Q: What does r²SCAN give for Nb3O6Sn (space group P63/mcm)?
A: The N(EF) including spin-orbit coupling is 0.23 per eV per atom.

Q: What does r²SCAN give for PtAg4Au (space group P4/mmm)?
A: The N(EF) including spin-orbit coupling is 0.35 per eV per atom.